Simulation summary

compound; space group; functional; result
hafnium(III) chloride; R-3; rev-vdW-DF2; unit cell volume (hexagonal axes, 24 atoms) 558.5 Å³
TaNbO5; I4mm; DFT-PBE; "unit cell volume (Z = 2) 265.9 Å³; volume per atom 18.99 Å³"
RuRh; P-6m2; SCAN; volume of the conventional unit cell (Z = 1) 27.11 Å³
Ba7SrCu7CoO24; R3m; DFT-r2SCAN; "cell volume (hexagonal axes) 1459 Å³; number of formula units Z 3"
Ta2MoTe6; C2/m; r²SCAN+rVV10; "volume of the unit cell 488.3 Å³; number of atoms in the cell 18; volume per atom 27.13 Å³"
ZrIr; Pm-3m; DFT-PBE; unit cell volume (Z = 1) 36.12 Å³
Z phase (TaCrN); -; MACE-MPA-0 (machine-learned potential); volume of the unit cell (6 atoms) 66.95 Å³
ZrMoWO8; Cc; PET-MAD-S 1.6 (machine-learned potential); volume of the conventional unit cell (44 atoms) 569.9 Å³
SrRhGa4Ge2; P4/mmm; DFT-r2SCAN; unit-cell volume (8 atoms) 154.6 Å³
BaPbSi2O6; P21; r²SCAN+rVV10; "unit-cell volume 308.0 Å³; number of formula units Z 2"
MoGaO2; R-3m; DFT-r2SCAN; unit cell volume (hexagonal axes, Z = 3) 135.8 Å³
WMo3N4; Fmm2; PET-MAD-S 1.6 (machine-learned potential); conventional cell volume (32 atoms) 323.0 Å³
Pr3CuSi2; Pnma; DFT-r2SCAN; unit cell volume (Z = 4) 606.5 Å³
In2AlN3; Imm2; DFT-PBEsol; "volume of the unit cell 163.4 Å³; number of formula units Z 2"
RbK3Br4F4; Amm2; DFT-r2SCAN; "cell volume V 591.0 Å³; number of formula units Z 2"
Fe2Mo2O9; Immm; r²SCAN+U; "unit cell volume 589.2 Å³; number of atoms in the cell 26"
BaSrPbSnO6; P3m1; MACE-MPA-0 (machine-learned potential); "cell volume (10 atoms) 194.1 Å³; volume per atom 19.41 Å³"
Ba4Pd2TeS; Imma; DFT-HSE06; "cell volume V 1194 Å³; number of atoms in the cell 32"
MgZn3Bi2Sb2N8; P1; DFT-HSE06; "unit cell volume 234.7 Å³; number of formula units Z 1; volume per atom 14.67 Å³"
IrGa2O6; Pnnm; r²SCAN+D3(BJ); cell volume (18 atoms) 190.5 Å³
TiCrN2; P3m1; DFT-PBEsol; "conventional cell volume 106.4 Å³; number of atoms in the cell 12; volume per atom 8.870 Å³"
CuMn2O5(OH); Pmn2_1; r²SCAN+rVV10; cell volume V (20 atoms) 168.8 Å³
Cs2PdS2; Immm; WC; "unit cell volume 280.4 Å³; number of atoms in the cell 10"
Fe2AlB2 MAB phase; -; MS-PBEl; "unit cell volume (Z = 2) 91.24 Å³; volume per atom 9.124 Å³"
Hf3Zr2C4N; R3m; DFT-PBEsol; "unit-cell volume (hexagonal axes) 368.3 Å³; number of atoms in the cell 30; volume per atom 12.28 Å³"
La2Pt12Ga7; P-6; DFT-r2SCAN; "cell volume (Z = 1) 358.3 Å³; volume per atom 17.06 Å³"
Ti3PtC; Cmcm; DFT-r2SCAN; "cell volume V (Z = 4) 282.4 Å³; volume per atom 14.12 Å³"
ZrRuNiMg; F-43m; BEEF-vdW; "volume of the unit cell 256.0 Å³; number of atoms in the cell 16"
Al2PSb; R3m; DFT-r2SCAN; "cell volume V (hexagonal axes) 297.0 Å³; number of formula units Z 3"
EuZn2; Imma; DFT-PBEsol; "conventional cell volume 246.6 Å³; number of formula units Z 4"
TiIrGe; Pnma; SevenNet-l3i5 (machine-learned potential); unit cell volume (Z = 4) 186.8 Å³
PdNiGaAg; Cm; SevenNet-l3i5 (machine-learned potential); "volume of the conventional unit cell 119.2 Å³; number of formula units Z 2"